DFT results

1. cubic V2FeSi in Fm-3m: PBE (remark: not the ground state) volume of the unit cell (Z = 4) 202.0 Å³
2. cubic LiNi2Sn in Fm-3m: r2SCAN+rVV10 volume of the unit cell (Z = 4) 207.5 Å³